DFT results

[HSE06] Al2BiAs [P-4m2]: hole Fermi surface complexity factor (HSE06) = 1.0, minimum effective mass of holes over all directions at the HSE06 level = 0.11 m0, HSE06 hole effective mass along the heaviest direction = 0.46 m0, min[E_VB1(k) − E_VB2(k)] for the top two valence bands near the VBM (HSE06) = 0.30 eV, assured hole Fermi surface complexity factor (HSE06) = 1.0, assured hole DOS mass mdh calculated with the HSE06 hybrid functional = 0.15 m0